Simulation summary

Calculations on Cd3TeS2 (space group C2, No. 5) with DFT-LDA yield a calculated energy band gap of 0.30 eV.